Computed values

With DFT-r2SCAN, we obtain for rhombohedral RbLi(NO₃)₂ (space group R3̄, No. 148) a ρ_calc of 2.72 g/cm³, an energy relative to competing phases of 21 meV per atom and a cohesive energy of 3.92 eV atom⁻¹.
With DFT-r2SCAN, we obtain for orthorhombic hafnium titanium phosphide HfTi₂P (space group Cmcm, No. 63) a ρ_calc of 7.66 g/cm³, an energy relative to competing phases of -23 meV per atom, a cohesive energy of 5.72 eV atom⁻¹ and a D(EF) of 0.71 per eV per atom.
Calculations on rhombohedral K-Y-Cu-Sn compound K₂Y₃Cu₄Sn₄ (space group R3̄m, No. 166) with r2SCAN+rVV10 yield a ρ_calc of 5.07 g/cm³, an energy relative to competing phases of 68 meV per atom, a cohesive energy of 3.95 eV atom⁻¹ and a D(EF) of 0.47 per eV per atom.
Experimentally, BaZrO3 (Pm-3m) has a density of 6.26 g/cm³ (pycnometry). Calculations on cubic BZO (space group Pm3̄m, No. 221) with DFT-r2SCAN yield a ρ_calc of 6.18 g/cm³, an energy relative to competing phases of -52 meV per atom and a cohesive energy of 6.85 eV atom⁻¹.
Calculations on Tl2Pd3Se4 (space group P21/c) with DFT-HSE06 yield a ρ_calc of 8.30 g/cm³ and an energy relative to competing phases of 122 meV per atom.
Calculations on UCr4C4 (space group I4/m) with DFT-r2SCAN yield a ρ_calc of 8.39 g/cm³, an energy relative to competing phases of -40 meV per atom, a cohesive energy of 5.68 eV atom⁻¹ and a D(EF) of 0.37 per eV per atom.
Calculations on tetragonal barium gadolinium copper oxide Ba₂GdCu₃O₆ (space group P4/mmm, No. 123) with r2SCAN+U yield a ρ_calc of 6.70 g/cm³ and an energy relative to competing phases of -14 meV per atom.
With DFT-r2SCAN, we obtain for orthorhombic Fe-Co-Pt compound Fe₅CoPt₄ (space group Pmmm, No. 47) a ρ_calc of 13.8 g/cm³.